Calculated properties

Zn2SnSiP4 in I-4, Si vacancy (V_Si)
functional: r2SCAN with HSE06 band edges
remark: further charges may be stable
ZPL energy for electron capture by the +1 charge state: 1.52 eV
relaxation energy E_rel (electron capture, initial charge +1): 0.23 eV
mean phonon energy of the q → q − 1 electron-capture transition with q = +1: 27 meV
lower-bound estimate of the Huang–Rhys parameter S for electron trapping in charge state +1: 8.3
classical barrier for nonradiative electron capture in the +1 charge state: 1.84 eV
PL peak position for radiative electron capture by the +1 charge state: 1.29 eV

NaErS2 in R-3m, N substitutional on S (N_S)
functional: r2SCAN with HSE06 band edges
ZPL energy for electron capture by the 0 charge state: 2.39 eV
relaxation energy E_rel (electron capture, initial charge 0): 0.66 eV
mean phonon energy of the q → q − 1 electron-capture transition with q = 0: 27 meV
lower-bound estimate of the Huang–Rhys parameter S for electron trapping in charge state 0: 25.0
classical barrier for nonradiative electron capture in the 0 charge state: 1.13 eV
PL peak position for radiative electron capture by the 0 charge state: 1.73 eV

wurtzite-derived MgGeN2, Mg vacancy (V_Mg)
functional: r2SCAN with HSE06 band edges
ZPL energy for electron capture by the -1 charge state: 2.07 eV
relaxation energy E_rel (electron capture, initial charge -1): 0.65 eV
mean phonon energy of the q → q − 1 electron-capture transition with q = -1: 64 meV
lower-bound estimate of the Huang–Rhys parameter S for electron trapping in charge state -1: 10.2
classical barrier for nonradiative electron capture in the -1 charge state: 0.78 eV
PL peak position for radiative electron capture by the -1 charge state: 1.42 eV

YScO2(O2) in Cm, N substitutional on O (N_O), site 2a at 0.78 0 0.66
functional: r2SCAN with HSE06 band edges
ZPL energy for electron capture by the 0 charge state: 2.96 eV
relaxation energy E_rel (electron capture, initial charge 0): 1.09 eV
mean phonon energy of the q → q − 1 electron-capture transition with q = 0: 79 meV
lower-bound estimate of the Huang–Rhys parameter S for electron trapping in charge state 0: 13.9
classical barrier for nonradiative electron capture in the 0 charge state: 0.79 eV
PL peak position for radiative electron capture by the 0 charge state: 1.86 eV

strontianite (SrCO3), Cl substitutional on O (Cl_O), site 4c at 0.1 0.25 0.59
functional: r2SCAN with HSE06 band edges
0–0 transition energy for hole capture starting from charge state 0: 3.26 eV
reorganisation energy λ for hole capture by a centre of charge 0: 2.52 eV
mean energy of the phonons coupled to hole capture by a centre of charge 0: 69 meV
Huang–Rhys factor S (lower bound, hole capture, q = 0): 36.5
classical nonradiative hole-trapping barrier (defect charge 0 before capture): 0.05 eV

alpha-LiAlSi2O6, Li vacancy (V_Li)
functional: r2SCAN with HSE06 band edges
remark: further charges may be stable
ZPL energy for electron capture by the 0 charge state: 5.81 eV
relaxation energy E_rel (electron capture, initial charge 0): 1.54 eV
mean phonon energy of the q → q − 1 electron-capture transition with q = 0: 85 meV
lower-bound estimate of the Huang–Rhys parameter S for electron trapping in charge state 0: 18.0
classical barrier for nonradiative electron capture in the 0 charge state: 2.97 eV
PL peak position for radiative electron capture by the 0 charge state: 4.27 eV

Bi3In5S12 in C2/m, Sn substitutional on Bi (Sn_Bi), site 4i at 0.45 0 0.29
functional: r2SCAN with HSE06 band edges
ZPL energy for electron capture by the 0 charge state: 1.36 eV
relaxation energy E_rel (electron capture, initial charge 0): 0.52 eV
mean phonon energy of the q → q − 1 electron-capture transition with q = 0: 24 meV
lower-bound estimate of the Huang–Rhys parameter S for electron trapping in charge state 0: 21.4
classical barrier for nonradiative electron capture in the 0 charge state: 0.34 eV
PL peak position for radiative electron capture by the 0 charge state: 0.84 eV

wolframite-type ScTaO4 in P2/c, N on O's site, site 4g at 0.28 0.39 0.06
functional: r2SCAN with HSE06 band edges
ZPL energy for electron capture by the 0 charge state: 3.65 eV
relaxation energy E_rel (electron capture, initial charge 0): 1.26 eV
mean phonon energy of the q → q − 1 electron-capture transition with q = 0: 57 meV
lower-bound estimate of the Huang–Rhys parameter S for electron trapping in charge state 0: 22.0
PL peak position for radiative electron capture by the 0 charge state: 2.39 eV